Calculated properties

Al4 Au3 Ba2 Cu1 (space group P-4m2, No. 115) | r²SCAN | width of the hyperbolic region: 0.00 eV | mean ε2 over 800–2500 nm (interband only, no Drude term): 39
Mg8 Ni1 Pt2 (space group C2/m, No. 12) | r²SCAN | width of the hyperbolic region: 0.00 eV | mean ε2 over 800–2500 nm (interband only, no Drude term): 40
Al1 Ru2 Y2 (space group Cmce, No. 64) | r²SCAN | width of the hyperbolic region: 0.00 eV | mean ε2 over 800–2500 nm (interband only, no Drude term): 41
La4 N1 P1 S2 (space group P2/m, No. 10) | r²SCAN | width of the hyperbolic region: 0.00 eV | mean ε2 over 800–2500 nm (interband only, no Drude term): 9.0
IrCu2Zn8 (space group Immm) | r²SCAN | width of the hyperbolic region: 0.00 eV | mean ε2 over 800–2500 nm (interband only, no Drude term): 40
Pd1 Se4 Te2 (space group Cmmm, No. 65) | r²SCAN+rVV10 | width of the hyperbolic region: 0.00 eV | mean ε2 over 800–2500 nm (interband only, no Drude term): 75
Ga1 Sr2 Zn1 (space group P21/m, No. 11) | r²SCAN | width of the hyperbolic region: 0.00 eV | mean ε2 over 800–2500 nm (interband only, no Drude term): 31
Ti5Zn3 (space group P4/mmm) | r²SCAN | width of the hyperbolic region: 0.00 eV | mean ε2 over 800–2500 nm (interband only, no Drude term): 29
Ni1 Y1 Zn2 (space group Cmcm, No. 63) | r²SCAN | width of the hyperbolic region: 0.00 eV | mean ε2 over 800–2500 nm (interband only, no Drude term): 34
Li4AuTl3 (space group P4/mmm) | r²SCAN | width of the hyperbolic region: 0.00 eV | mean ε2 over 800–2500 nm (interband only, no Drude term): 37
gold diantimonide (AuSb2) (space group Cmcm, No. 63) | r²SCAN+rVV10 | width of the hyperbolic region: 0.00 eV | mean ε2 over 800–2500 nm (interband only, no Drude term): 84
Mo4 Nb5 Pd1 (space group P4/mmm, No. 123) | r²SCAN | width of the hyperbolic region: 0.00 eV | mean ε2 over 800–2500 nm (interband only, no Drude term): 64
Au2 Ca1 Ga5 (space group C2/m, No. 12) | r²SCAN | width of the hyperbolic region: 0.00 eV | mean ε2 over 800–2500 nm (interband only, no Drude term): 45
Bi2 In5 Sn1 (space group Pbam, No. 55) | r²SCAN+rVV10 | width of the hyperbolic region: 0.00 eV | mean ε2 over 800–2500 nm (interband only, no Drude term): 86
Pd6 Sc5 Zn1 (space group Immm, No. 71) | r²SCAN | width of the hyperbolic region: 0.00 eV | mean ε2 over 800–2500 nm (interband only, no Drude term): 28
Mg1 Rh2 Zn6 (space group C2/m, No. 12) | r²SCAN | width of the hyperbolic region: 0.00 eV | mean ε2 over 800–2500 nm (interband only, no Drude term): 34